Calculated properties

Crystal; Symmetry; Functional; Result
rhombohedral CsKMgC₂O₆; R3̄m, rhombohedral; HSE06+D3; unit-cell volume (hexagonal axes, 66 atoms) 885.1 Å³
Ta2WC; P-3m1; PBE; "volume of the conventional unit cell 58.64 Å³; number of atoms in the cell 4"
orthorhombic Zr₃N₂; Immm, orthorhombic; PET-OMat-S (machine-learned potential); "cell volume 147.4 Å³; number of formula units Z 2"
hexagonal FeTaGe; P6̄2m, hexagonal; PBEsol; "unit cell volume 123.4 Å³; number of formula units Z 3; volume per atom 13.71 Å³"
BaBiO2Cl; Cmcm; r²SCANh; "cell volume V 439.2 Å³; number of formula units Z 4; volume per atom 21.96 Å³"
Ti3Al; Fm-3m; LDA; unit cell volume (16 atoms) 250.3 Å³
CrSe; P4/nmm; PBEsol; "volume of the conventional unit cell 73.96 Å³; number of atoms in the cell 4; volume per atom 18.49 Å³"
tetragonal CuAg₂SbSe₄; I4̄2m, tetragonal; r²SCAN+rVV10; "cell volume 405.1 Å³; number of atoms in the cell 16"
orthorhombic Pd₄Ca₄As₃P; Fmm2, orthorhombic; r2SCAN; "cell volume 1008 Å³; number of atoms in the cell 48"
hexagonal Ti₄SiN₃; P6₃/mmc, hexagonal; r2SCAN; conventional cell volume (16 atoms) 174.2 Å³
tetragonal NiNbHf; P4/nmm, tetragonal; r2SCAN; "cell volume V 100.1 Å³; number of formula units Z 2; volume per atom 16.69 Å³"
MoGeSi; Cmmm; PBE; "conventional cell volume 173.8 Å³; number of atoms in the cell 12"
orthorhombic CaSrBa₂Se₄; Cmmm, orthorhombic; PBEsol; "unit cell volume 508.2 Å³; number of formula units Z 2; volume per atom 31.76 Å³"
tetragonal FeW₄V₅; P4/mmm, tetragonal; r2SCAN; "unit cell volume (Z = 1) 141.1 Å³; volume per atom 14.11 Å³"
MnP-type NiSi; Pnma; SevenNet-0 (machine-learned potential); "cell volume V 97.47 Å³; number of formula units Z 4"
orthorhombic Sn₈AuPd; C222, orthorhombic; r2SCAN; "conventional cell volume (20 atoms) 493.5 Å³; volume per atom 24.68 Å³"
trigonal MnEu₂H₆; P3̄m1, trigonal; MACE-MPA-0 (machine-learned potential); "unit cell volume 92.46 Å³; number of atoms in the cell 9"
cubic SnSe₂ (tin diselenide); Fd3̄m, cubic; PBEsol; volume of the unit cell (Z = 16) 1269 Å³
rhombohedral InZn₂SbO₆; R3, rhombohedral; HSE06; "volume of the unit cell (hexagonal axes) 339.6 Å³; number of atoms in the cell 30; volume per atom 11.32 Å³"
Mg2CoZn3; R-3m; r²SCAN+rVV10; "cell volume V (hexagonal axes) 264.3 Å³; number of formula units Z 3"
triclinic Ti₁₀ON; P1̄, triclinic; HSE06; "volume of the unit cell 177.1 Å³; number of formula units Z 1"
tetragonal SnTiS₄; I4̄, tetragonal; PBEsol; "volume of the unit cell 303.1 Å³; number of atoms in the cell 12; volume per atom 25.26 Å³"
Sr4MgIn3; R-3m; r2SCAN; "cell volume (hexagonal axes) 816.2 Å³; number of formula units Z 3"
monoclinic NbTa₅S₈; Pm, monoclinic; MACE-MPA-0 (machine-learned potential); "cell volume 270.2 Å³; number of formula units Z 1; volume per atom 19.30 Å³"